Computed values

Q: What does r2SCAN+U give for O8P2Rb2U (P-3, no. 147)?
A: The sizes of spin moments (with spin-orbit coupling, U) is 1.60 μB and the net spin moment (with spin-orbit coupling) is 1.89 μB per formula unit.

Q: What does DFT (r2SCAN) give for Ti7In2B12 (P-6m2)?
A: The formation energy is -0.97 eV/atom.

Q: What does hybrid DFT (HSE06) give for F6O8Rb (P-1, no. 2)?
A: The calculated band gap is 3.60 eV.

Q: What does DD-RSH-CAM give for interstitial H in Sr4CaO5 (I4/m)?
A: The transition level above valence band (+1/-1) is 4.63 eV and the transition level below conduction band (+1/-1) is 1.89 eV.

Task: estimate the DFT (PBEsol) result for Al3PAs2 (P3m1).
Answer: calculated smallest direct gap 2.077 eV

Task: estimate the GW (G0W0@PBE) result for tetrabasic lead sulfate (O8Pb5S) ((001) in-plane biaxial strain of -1%).
Answer: calculated band gap 3.09 eV

Task: estimate the r2SCAN+rVV10 with HSE06 band edges result for interstitial Br in K8At5Br3 (R-3m) (in the growth that favours it most).
Answer: formation energy with Fermi level in mid gap 1.30 eV

Task: estimate the DFT (r2SCAN) result for CHfSbTi (P-6m2, no. 187).
Answer: formation energy -0.78 eV/atom

Q: What does PET-MAD-S 1.6 (machine-learned potential) give for AuSr2Zn (P2_1/m, no. 11) ((001) in-plane biaxial strain of -1.5%)?
A: The volume is 29.8 Å³/atom.

Q: What does DFT (PBEsol) give for CdS3Te2Zn4 (R3m, no. 160) (at a pressure of 4 GPa)?
A: The lowest optical phonon at the zone centre (negative if imaginary) is 22.61 cm⁻¹.

Q: What does r2SCAN+rVV10 with HSE06 band edges give for CaO(100) deposited on InOF(011)?
A: The valence offset (film less substrate) is 1.44 eV and the conduction offset (film less substrate) is 3.61 eV.

Task: estimate the r2SCAN+U+rVV10 result for CuO4Y2(3 1 1) surface (Cmce, no. 64).
Answer: surface ionization energy 5.83 eV

Q: What does hybrid DFT (HSE06) give for a native magnesium interstitial (Mg_i) in MgO6PdPt2 (Cmmm, no. 65) (remark: further charges may be stable)?
A: The transition level above valence band (+2/+1) is 1.56 eV and the transition level below conduction band (+2/+1) is 0.61 eV.

Q: What does AM05 give for LaSiZr(1 0 0) surface (P4/nmm, no. 129) (4.3-Å-thick slab)?
A: The work function is 1.65 eV.

Q: What does BEEF-vdW give for CuAgHgI4 (I-4)?
A: The formation energy is -0.42 eV/atom.

Task: estimate the DFT (r2SCAN) result for In5La3O12(1 1 0) surface (Ia-3d, no. 230).
Answer: surface ionization energy 5.81 eV